Calculated properties

Within r²SCAN+rVV10 and r²SCAN, Al2Ba3S6 in C2/c is found to have a strongest infrared line of 485 cm-1, a strongest infrared line's intensity of 736 km/mol, a total infrared intensity of 4259 km/mol and a highest polar longitudinal frequency of 521 cm-1.
Within DFT (r2SCAN), Cr2AgYO8 in I-4m2 (T = 300 K) is found to have a cubic forces at classical thermal displacements percent of harmonic of 15, a four phonon percent of heat carrying phonons scattering of 23 and a tunnelling percent of conductivity of 18.